tetragonal LiYO<sub>2</sub> in I4<sub>1</sub>/amd, No. 141 by r²SCAN+rVV10 => volume of the conventional unit cell 201.9 Å³, number of atoms in the cell 16
LuRhH<sub>3</sub> in P4/nmm, No. 129 by DFT (r2SCAN) => volume of the conventional unit cell (Z = 2) 94.50 Å³
Sc<sub>2</sub>GeSe in P4/mmm, No. 123 by SevenNet-0 (machine-learned potential) => volume of the conventional unit cell 83.06 Å³, number of formula units Z 1
RuCuAl<sub>2</sub> in P4/mmm, No. 123 by DFT (PBEsol) => volume of the conventional unit cell 52.27 Å³, number of atoms in the cell 4, volume per atom 13.07 Å³
aluminum orthotantalate in C2/m, No. 12 by DFT (r2SCAN) => volume of the conventional unit cell 282.0 Å³, number of formula units Z 4, volume per atom 11.75 Å³
Np<sub>2</sub>Pt<sub>2</sub>Bi in P4/mbm, No. 127 by DFT (r2SCAN) => volume of the conventional unit cell (Z = 2) 237.7 Å³
Nb<sub>3</sub>AsP<sub>2</sub> in P-6m2, No. 187 by r²SCAN+SOC => volume of the conventional unit cell 99.13 Å³, number of formula units Z 1, volume per atom 16.52 Å³
Ti<sub>2</sub>Cr<sub>2</sub>FeSb<sub>2</sub> in I4/m, No. 87 by DFT (PBE) => volume of the conventional unit cell 475.4 Å³, number of formula units Z 4, volume per atom 16.98 Å³
Hf<sub>6</sub>RhAl<sub>2</sub> in P-62m, No. 189 by DFT (r2SCAN) => volume of the conventional unit cell 179.4 Å³, number of formula units Z 1, volume per atom 19.93 Å³
RuRhAlSi in F-43m, No. 216 by r²SCAN+D3(BJ) => volume of the conventional unit cell 200.7 Å³, number of formula units Z 4
Ba<sub>4</sub>AgAuO in Cmcm, No. 63 by DFT (r2SCAN) => volume of the conventional unit cell (28 atoms) 978.6 Å³, volume per atom 34.95 Å³
SrPdZnGa<sub>2</sub> in I-4m2, No. 119 by DFT (r2SCAN) => volume of the conventional unit cell 202.1 Å³, number of formula units Z 2, volume per atom 20.21 Å³
In<sub>3</sub>AlP<sub>4</sub> in Pmm2, No. 25 by PET-OMAD-S+D3(BJ) (machine-learned potential) => volume of the conventional unit cell 187.0 Å³, number of formula units Z 1
IrCo<sub>2</sub>Ni in P3m1, No. 156 by PET-OMat-S (machine-learned potential) => volume of the conventional unit cell (8 atoms) 96.52 Å³
Be<sub>5</sub>ZnO<sub>6</sub> in P31m, No. 157 by DFT (PBEsol) => volume of the conventional unit cell 90.63 Å³, number of atoms in the cell 12, volume per atom 7.553 Å³
Mo<sub>2</sub>Sn<sub>2</sub>S<sub>5</sub>Se<sub>3</sub> in Cm, No. 8 by DFT-LDA => volume of the conventional unit cell 508.4 Å³, number of atoms in the cell 24